Computed values

According to SOGGA, CaCuAuSn₂ (space group #13) has a D(E) averaged from about 0.4 eV below to about 0.4 eV above E_F of 0.389 states/eV per atom.
According to PBEsol, S substituting for O in La2BiO2 (space group I4/mmm) (1 in 10) has a D(E) averaged from about 0.4 eV below to about 0.4 eV above E_F of 0.187 states/eV per atom.
According to TM, Ag₂FeVS₄ (space group #38) (remark: not the ground state) has a D(E) averaged from about 0.4 eV below to about 0.4 eV above E_F of 0.419 states/eV per atom, a spin polarization around the Fermi energy of 45.66 % and a largest atomic spin magnetic moment of 2.997 μ_B.
According to r2SCAN+SOC, a neutral titanium antisite on the hafnium site in HfTiN (space group #156) (27-atom supercell) has a D(E) averaged from about 0.4 eV below to about 0.4 eV above E_F of 0.705 states/eV per atom.
At the LDA level, NiAs-type AlAs shows a D(E) averaged from about 0.4 eV below to about 0.4 eV above E_F of 0.233 states/eV per atom.
At the AM05 level, W3GaC2 (space group P63/mmc) shows a D(E) averaged from about 0.4 eV below to about 0.4 eV above E_F of 0.595 states/eV per atom.
According to MS-PBEl, PtAuGa2 (space group P-3m1) has a D(E) averaged from about 0.4 eV below to about 0.4 eV above E_F of 0.364 states/eV per atom.
According to PBEsol, scandium incorporated on the titanium sublattice in Ti₂FePt (space group #123) (1 in every 16 substituted) has a D(E) averaged from about 0.4 eV below to about 0.4 eV above E_F of 0.905 states/eV per atom.
According to r2SCAN+D3(BJ), Ti₃SiO (space group #63) has a D(E) averaged from about 0.4 eV below to about 0.4 eV above E_F of 0.453 states/eV per atom.
According to r2SCAN, Mo₂ReSnS₈ (space group #6) has a D(E) averaged from about 0.4 eV below to about 0.4 eV above E_F of 0.272 states/eV per atom.
At the HSE12s level, antimony incorporated on the silicon sublattice in Mn5Si3-type Y₅Si₃ (1 in every 12 substituted) shows a D(E) averaged from about 0.4 eV below to about 0.4 eV above E_F of 0.487 states/eV per atom.
At the HSE12s level, nitrogen incorporated on the boron sublattice (site 1 of 3) in YB₄ (space group #127) (1 in every 32 substituted) shows a D(E) averaged from about 0.4 eV below to about 0.4 eV above E_F of 0.111 states/eV per atom.
At the HSE06 level, a neutral native platinum interstitial in La₂Pt₄Al₃Si (space group #115) (30-atom supercell) shows a D(E) averaged from about 0.4 eV below to about 0.4 eV above E_F of 0.433 states/eV per atom.
At the LDA level, AgAuAl₂ (space group #2) shows a D(E) averaged from about 0.4 eV below to about 0.4 eV above E_F of 0.223 states/eV per atom.
According to PBEsol, a neutral titanium-site vacancy in Ti₄MoIr₃ (space group #139) (32-atom supercell) has a D(E) averaged from about 0.4 eV below to about 0.4 eV above E_F of 0.454 states/eV per atom.
At the HSE12s level, Sr₃LiPd₃ (space group #63) shows a D(E) averaged from about 0.4 eV below to about 0.4 eV above E_F of 0.363 states/eV per atom.
According to r2SCAN, Pd₈Sn₂Bi (space group #12) (+0.8% uniaxial deformation along [100]) has a D(E) averaged from about 0.4 eV below to about 0.4 eV above E_F of 0.423 states/eV per atom, a strain energy of 0.219 meV/atom and a longitudinal stress in uniaxial tension (+) or compression (−) of 0.566 GPa.
According to HSE06, yttrium incorporated on the gadolinium sublattice in GdAgSi (space group #189) (1 in every 9 substituted) has a D(E) averaged from about 0.4 eV below to about 0.4 eV above E_F of 0.132 states/eV per atom, a spin polarization around the Fermi energy of 8.69 %, a net spin magnetic moment per cell of 56.42 μ_B and a largest atomic spin magnetic moment of 7.101 μ_B.
According to HSE06, Mg4Zn3 (space group R-3) has a D(E) averaged from about 0.4 eV below to about 0.4 eV above E_F of 0.276 states/eV per atom.
According to PBEsol, bromine incorporated on the sulfur sublattice in Np₄SO₃ (space group #221) (1 in every 4 substituted) (remark: doubtful) has a D(E) averaged from about 0.4 eV below to about 0.4 eV above E_F of 2.089 states/eV per atom and a spin polarization around the Fermi energy of 75.07 %.
At the LDA level, β-Nb₂C shows a D(E) averaged from about 0.4 eV below to about 0.4 eV above E_F of 0.494 states/eV per atom.
According to PBEsol, CoRuAg₁₆ (space group #12) (remark: doubtful) has a D(E) averaged from about 0.4 eV below to about 0.4 eV above E_F of 0.639 states/eV per atom, a spin polarization around the Fermi energy of -19.66 % and a largest atomic spin magnetic moment of 1.798 μ_B.
At the BLYP level, Ba2Mg6Si2Ge (space group Cm) shows a D(E) averaged from about 0.4 eV below to about 0.4 eV above E_F of 0.376 states/eV per atom.
At the HSE06 level, bismuth incorporated on the antimony sublattice (site 1 of 2) in MnCoSb (space group #225) (1 in every 8 substituted) shows a D(E) averaged from about 0.4 eV below to about 0.4 eV above E_F of 0.412 states/eV per atom, a spin polarization around the Fermi energy of -12.40 %, a net spin magnetic moment per cell of 42.91 μ_B and a largest atomic spin magnetic moment of 4.418 μ_B.